Task: estimate the r2SCAN result for WPdPt2 in P4/mmm.
Answer: mean Bader effective charge QB of W 1.07 e, mean Bader effective charge QB of Pd 0.00 e and mean Bader effective charge QB of Pt -0.54 e

Q: What does r2SCAN+rVV10 give for antifluorite Rb2O?
A: The mean Bader effective charge QB of Rb is 0.75 e and the mean Bader effective charge QB of O is -1.51 e.

Task: estimate the r2SCAN result for orthorhombic Y2Co3 in Immm.
Answer: mean Bader effective charge QB of Y 1.48 e and mean Bader effective charge QB of Co -0.99 e

Task: estimate the r2SCAN result for tetragonal Ti4WAl3 in P4/mmm.
Answer: mean Bader effective charge QB of Ti 0.99 e, mean Bader effective charge QB of W -1.95 e and mean Bader effective charge QB of Al -0.67 e

Q: What does r2SCAN give for monoclinic Li2ZrF6 in P21/c?
A: The mean Bader effective charge QB of Li is 0.92 e, the mean Bader effective charge QB of Zr is 2.89 e and the mean Bader effective charge QB of F is -0.79 e.

Q: What does r2SCAN+rVV10 give for monoclinic C6H7ClN4O2 in C2/c?
A: The mean Bader effective charge QB of C is 0.68 e, the mean Bader effective charge QB of H is 0.08 e, the mean Bader effective charge QB of O is -0.51 e, the mean Bader effective charge QB of N is -0.88 e and the mean Bader effective charge QB of Cl is -0.14 e.

Task: estimate the r2SCAN result for Cs4PoO5 in I4.
Answer: mean Bader effective charge QB of Cs 0.84 e, mean Bader effective charge QB of Po 2.75 e and mean Bader effective charge QB of O -1.22 e

Task: estimate the r2SCAN+U result for Cs2Cu3ZrF12 in R-3m.
Answer: mean Bader effective charge QB of Cs 0.95 e, mean Bader effective charge QB of Cu 1.45 e, mean Bader effective charge QB of Zr 2.86 e and mean Bader effective charge QB of F -0.76 e